## MgBeSn2P4 (I-4)
the Bethe-Salpeter equation for an X-ray absorption spectrum (on r2SCAN's bands) results
BSE absorption cross-section at the first P K-edge peak: 0.29 Mb